Computed values

compound, symmetry, system, theory, result
Sc1.25Gd0.75O3, Ia-3, random alloy, r²SCAN, mean nearest-neighbor Sc–O bond distance 2.15 Å; mean nearest-neighbor Gd–O bond distance 2.29 Å
AgAlxSc1−xO2 (x = 0.5), R-3m, random alloy, r²SCAN, mean nearest-neighbor Al–O bond distance 1.94 Å; mean nearest-neighbor Sc–O bond distance 2.10 Å
Sr2Cu0.5Pd0.5O3, Immm, random alloy, r²SCAN, mean nearest-neighbor Cu–O bond distance 1.95 Å; mean nearest-neighbor Pd–O bond distance 2.03 Å
Sc2Te1.875Se1.125, Fddd, random alloy, r²SCAN+rVV10, mean nearest-neighbor Sc–Te bond distance 2.90 Å; mean nearest-neighbor Sc–Se bond distance 2.73 Å
LaxY1−xIr3B2 (x = 0.733), P6/mmm, random alloy, r²SCAN, mean nearest-neighbor Y–B bond distance 3.19 Å